{"formula": "SnAu2Mg7", "sg": "I4/mmm", "xc": "r2SCAN", "C_abs/V of a small sphere in water (400–700 nm) [μm²/μm³]": 11, "C_abs/V of a small sphere in water (700–1350 nm) [μm²/μm³]": 5.4}
{"formula": "rutile SnO2", "sg": "P42/mnm", "case": "Ga incorporated on the Sn sublattice complexed with N incorporated on the O sublattice", "xc": "HSE06", "net magnetic moment of the defect with charge -1 [Bohr magnetons]": 1}
{"formula": "Sb2S3", "sg": "C2/m", "lab value": "Sb2S3 (phase not stated): Debye temperature = 310 K (80 K)", "xc": "r2SCAN+rVV10", "B/G": 1.96, "longitudinal speed of sound [km/s]": 2.51, "shear-wave speed cs [km/s]": 1.39, "average elastic wave velocity vm [km/s]": 1.54, "T_Debye [K]": 150, "κL,min [W m⁻¹ K⁻¹]": 0.31}
{"formula": "NbNaRb2Te4", "sg": "I-42m", "xc": "r2SCAN+rVV10", "heat of formation [eV atom⁻¹]": -0.9}
{"formula": "Be2GeSiAs4", "sg": "I-4", "case": "Fe incorporated on the Ge sublattice, in the growth regime where the defect forms most readily", "xc": "r2SCAN with HSE06 band edges", "formation energy (EF = Eg/2) [eV]": 1.20}
{"formula": "amorphous B37N31C27H5 at 2.925 g/cm³", "xc": "r2SCAN+rVV10", "remark": "a learned potential made the glass; the glass is under strong stress", "Cahill–Pohl κ_min at room temperature [W m⁻¹ K⁻¹]": 1.9, "κ_min (Cahill-Pohl, high-T limit) [W m⁻¹ K⁻¹]": 4.6, "longitudinal speed of sound [km/s]": 13.4, "shear wave speed [km/s]": 7.97}
{"formula": "Ni4Sc5Ge6", "sg": "Immm", "xc": "r2SCAN", "CIELAB lightness": 76, "CIELAB red-green coordinate a*": 1, "b*": 2, "metric chroma C*ab": 3}
{"formula": "Co5Ge7", "sg": "I4mm", "xc": "r2SCAN", "C11 [GPa]": 289, "C12 [GPa]": 124, "C13 [GPa]": 89.0, "C33 [GPa]": 289, "C44 [GPa]": 84.3, "C66 [GPa]": 122}
{"formula": "ZrH2 (101) [I4/mmm] on a Si3Ge (110) [P-4m2] [diamond structure (100)] substrate, lattice match 4", "xc": "r2SCAN+rVV10", "shortest interfacial contact distance [Å]": 2.35}
{"formula": "PuAg3I2F6", "sg": "C2/m", "xc": "r2SCAN+U", "atomic volume [A^3/atom]": 22}
{"formula": "La2MgO4", "sg": "Cmce", "xc": "r2SCAN", "C11 [GPa]": 224, "C12 [GPa]": 94.0, "C13 [GPa]": 60.0, "C22 [GPa]": 263, "C23 [GPa]": 99.8, "C33 [GPa]": 188}
{"formula": "C7H2Br2FN", "sg": "P21/c", "xc": "r2SCAN+rVV10", "dNN(C–H) [Å]": 1.08, "dNN(C–N) [Å]": 1.16, "dNN(C–F) [Å]": 1.34, "smallest carbon–carbon separation d_min [Å]": 1.38, "dNN(C–Br) [Å]": 1.88}
{"formula": "AuTiHf2C", "sg": "P4/mmm", "xc": "r2SCAN", "partial DOS of Hf 5d states at EF per eV and Hf atom": 0.40, "partial DOS of Ti 3d states at EF per eV and Ti atom": 0.81, "partial DOS of Au 5d states at EF per eV and Au atom": 0.12, "partial DOS of C 2p states at EF per eV and C atom": 0.052}
{"formula": "In2Zn3O6", "sg": "R3m", "lab value": "In2Zn3O6 (lamellar, wurtzite-type ZnO slabs interspersed with InO3 lamella, R-3m): band gap = 2.6 eV", "xc": "r2SCAN0", "theoretical minimum vertical band gap [eV]": 3.321}
{"formula": "MoTiSeTe3", "sg": "C2/m", "xc": "HSE06", "remark": "doubtful: it includes the strain energy of another functional's geometry", "heat of formation [eV atom⁻¹]": -0.6}
{"formula": "Ti6BiSb", "sg": "Amm2", "xc": "r2SCAN", "magnetic moment per atom [Bohr magnetons per atom]": 0.0}
{"formula": "MnNa2SiO4", "sg": "Pc", "xc": "r2SCAN+U", "hull distance [meV per atom]": 0.0, "density [g/cm³]": 3.06}
{"formula": "In3Ag4Sc2", "sg": "P-3m1", "xc": "r2SCAN", "CIELAB lightness": 79, "CIELAB red-green coordinate a*": -1, "b*": 3, "metric chroma C*ab": 3}
{"formula": "SnRu4Y5", "sg": "P4/mmm", "case": "Sn-119 Mossbauer data", "xc": "r2SCAN", "Sn Mössbauer isomer shift with respect to CaSnO3 or SnO2 [mm/s]": 2.06, "Sn quadrupole splitting [mm/s]": 0.99, "zz component of the Sn electric-field-gradient tensor in its principal axis system [×10²¹ V/m²]": -12.0, "quadrupole asymmetry parameter for tin": 0.00}
{"formula": "SnZnAg2STe3", "sg": "Cm", "case": "(001) biaxial strain, ε = +2%", "xc": "mTASK", "median energy of optical transitions [eV]": 4.123}
{"formula": "C3H4N6O4", "sg": "Pna21", "xc": "r2SCAN+rVV10", "hole effective mass along c [m₀]": 2.3, "effective hole mass parallel to a [m₀]": 7.7, "mh* along b [m₀]": 14}
{"formula": "wolframite-type MgMoO4", "sg": "P2/c", "case": "Li on Mg's site", "xc": "r2SCAN with HSE06 band edges", "(0/-) thermodynamic transition level above the valence band edge [eV]": 0.96, "(0/-) thermodynamic transition level below the conduction band edge [eV]": 2.98}
{"formula": "Co7Ag", "sg": "P-6m2", "case": "-1.2% uniaxial strain along [11-20]", "xc": "PBEsol+DMFT", "maximum PM-phase persistent d-shell moment [Bohr magnetons]": 0.930, "largest instantaneous d-electron local moment [Bohr magnetons]": 1.643, "quasiparticle mass renormalisation": 2.571}
{"formula": "CrGa2Ac3O9", "sg": "P-3m1", "xc": "HSE06", "magnitude of the largest Cr magnetic moment within atomic spheres [Bohr magnetons]": 2.42}